Simulation summary

r²SCAN gives O₉P₂Te₂ (Cc, monoclinic) a mean linear thermal expansion (1000 K) of 11.9 ppm/K.

In experiments on Ga (Cmce), the linear thermal expansion coefficient is 18 10⁻⁶/K (A11). r²SCAN gives alpha-Ga a mean linear thermal expansion (100 K) of 13.8 ppm/K, a mean linear thermal expansion (200 K) of 17.5 ppm/K, a mean linear thermal expansion (300 K) of 18.4 ppm/K, a mean linear thermal expansion (400 K) of 18.8 ppm/K and a mean linear thermal expansion (500 K) of 19.0 ppm/K.

r²SCAN predicts that AlC₄Ti₃ (Pm3̄m, cubic) has a mean linear thermal expansion (1000 K) of 9.7 ppm/K and a mean linear thermal expansion (1300 K) of 9.8 ppm/K.

r²SCAN gives GeSi₃Ti₂ (Pmmn, orthorhombic) a mean linear thermal expansion (100 K) of 4.0 ppm/K, a mean linear thermal expansion (200 K) of 8.2 ppm/K, a mean linear thermal expansion (300 K) of 9.6 ppm/K, a mean linear thermal expansion (400 K) of 10.2 ppm/K, a mean linear thermal expansion (500 K) of 10.6 ppm/K and a mean linear thermal expansion (700 K) of 10.8 ppm/K.